Calculated properties

Al2AuCuTe4 in I-4 | r²SCAN+rVV10 | electron mass m* in the basal (ab) plane 0.12 m_e | electron effective mass along c 0.13 m_e
AuCsPSe2S in C2/m | r²SCAN+rVV10 | m_e* along b 0.21 m_e | electron effective mass m_e* at 3° from c 0.55 m_e | electron effective mass at 3° from the normal to the bc plane 2.6 m_e
BaH2Cl4 in Fddd | r²SCAN+rVV10 | m_e* along b 0.57 m_e | effective electron mass in the a direction 0.76 m_e | electron effective mass along c 1.8 m_e
RuNiLi4O6 in C2 | r²SCAN+U | conduction-band effective mass at 9° from the normal to the (001) plane 5.2 m_e | m_e* along b 7.3 m_e
C9H15NO8 in P21 | r²SCAN+rVV10 | effective electron mass in the a direction 1.2 m_e | m_e* along b 12 m_e
SnRhMnO6 in P42nm | r²SCAN+U | electron mass m* in the basal (ab) plane 5.3 m_e | electron effective mass along c 11 m_e
Hg2SiSe4 in I-4 | r²SCAN+rVV10 | electron mass m* in the basal (ab) plane 0.14 m_e | electron effective mass along c 0.18 m_e
beta-V2Mg2O7 | r²SCAN | effective electron mass at 20° to the b* axis 7.6 m_e | electron effective mass m_e* at 25° from c 15 m_e | electron effective mass at 38° from the normal to the bc plane 18 m_e
Sr3Pb(CO3)4 in R32 | r²SCAN | electron mass m* in the basal (ab) plane 4.0 m_e | electron effective mass along c 10 m_e
CuTi2O10P2 in P21/c | r²SCAN | m_e* along b 15 m_e | electron effective mass along c 21 m_e
TaCu2RbTe4 in Ama2 | r²SCAN+rVV10 | electron effective mass along c 1.3 m_e | effective electron mass in the a direction 2.0 m_e | m_e* along b 4.6 m_e
ZnYKCl6 in P-31c | r²SCAN+rVV10 | electron mass m* in the basal (ab) plane 1.2 m_e | electron effective mass along c 9.2 m_e